DFT results

- Mg2P2Se6 (R-3, #148): HSE06+D3 unit cell volume (hexagonal axes, 30 atoms) 672.9 Å³
- LiTiIrSn (F-43m, #216): HSE06 unit cell volume (16 atoms) 244.0 Å³
- HfGeZrTiO8 (P2): PBEsol unit cell volume 149.6 Å³, number of formula units Z 1
- WCu (P4/nmm, #129): PBEsol unit cell volume (4 atoms) 55.46 Å³
- LuZnGaO4 (P2/m, #10): r²SCANh unit cell volume (14 atoms) 166.2 Å³
- Cd2SiO4 (Fddd): vdW-DF2 unit cell volume 761.6 Å³, number of formula units Z 8, volume per atom 13.60 Å³
- 2H delafossite copper(I) aluminate: PBE+D2 unit cell volume 80.82 Å³, number of formula units Z 2
- Tl2Ga2SeTe3 (Pma2, #28): PET-OMAD-S (machine-learned potential) unit cell volume 456.3 Å³, number of formula units Z 2
- TiOBr (titanium oxybromide) (Pmmn, #59): HSEsol unit cell volume (Z = 2) 114.8 Å³
- K2PbSnCl6 (R3): MACE-MPA-0 (machine-learned potential) unit cell volume (hexagonal axes, Z = 3) 1021 Å³, volume per atom 34.04 Å³
- NbV5 (C2/m, #12): PET-OMat-S (machine-learned potential) unit cell volume (Z = 2) 171.7 Å³
- W3Mo2Ge2Si8 (C2/m, #12): PBEsol unit cell volume 409.0 Å³, number of formula units Z 2, volume per atom 13.63 Å³
- Ti5Cu8Al3 (Pm-3m, #221): r2SCAN unit cell volume (16 atoms) 218.4 Å³, volume per atom 13.65 Å³
- WHf2O6 (C2, #5): PBEsol unit cell volume (Z = 2) 403.6 Å³
- W3BC (Cmcm, #63): r2SCAN unit cell volume (Z = 4) 232.8 Å³
- CdSnGeO5 (C2/c, #15): HISS unit cell volume (32 atoms) 404.9 Å³
- Hf5ZnBi3 (P63/mcm): r2SCAN unit cell volume 386.6 Å³, number of formula units Z 2
- IrMoO5 (Pm, #6): LDA unit cell volume (7 atoms) 88.45 Å³
- MgZn3O4 (Pm-3m): PBEsol unit cell volume 77.33 Å³, number of formula units Z 1
- alpha-tin: GFN1-xTB (tight binding) unit cell volume (8 atoms) 275.4 Å³, volume per atom 34.43 Å³
- Pb2ZrTiO6 (PZT 50/50) (P4mm, #99): LDA unit cell volume 131.4 Å³, number of atoms in the cell 10
- NaLi2Ba3SbBi2 (Imm2): SevenNet-l3i5 (machine-learned potential) unit cell volume (36 atoms) 1259 Å³, volume per atom 34.97 Å³
- NbCr2 (I41/amd, #141): r2SCAN unit cell volume (12 atoms) 164.1 Å³
- Sc2FeCuCo4C2 (I4/mmm, #139): AM05 unit cell volume (Z = 2) 217.2 Å³
- Re2SSe3 (P-6m2, #187): PBE+D3(BJ) unit cell volume 219.8 Å³, number of formula units Z 2
- Bi2TeS2 (R3m, #160): r²SCAN+D4 unit cell volume (hexagonal axes, 15 atoms) 435.6 Å³
- Ba2UCdO6 (Fm-3m, #225): PBEsol+U unit cell volume 637.4 Å³, number of atoms in the cell 40
- IrCu3 (Cmmm, #65): PET-MAD-S 1.6 (machine-learned potential) unit cell volume 101.5 Å³, number of formula units Z 2, volume per atom 12.69 Å³
- In2AsP (P-4m2, #115): PBE+D3(BJ) unit cell volume 108.9 Å³, number of formula units Z 1
- Mg2CdHgS2Se2 (Pmm2, #25): mBEEF unit cell volume 207.3 Å³, number of formula units Z 1
- Sc3InN4 (C2/m, #12): PET-OMAD-S+D3(BJ) (machine-learned potential) unit cell volume 179.4 Å³, number of formula units Z 2, volume per atom 11.21 Å³
- CaOsSi3 (I4mm, #107): r2SCAN unit cell volume 173.8 Å³, number of formula units Z 2